Task: estimate the derived from displacements and Berry phases for the dielectric response (r²SCAN+U) result for Ti₃Cr₂GeO₁₁ (P-1).
Answer: lowest polar phonon frequency 129 1/cm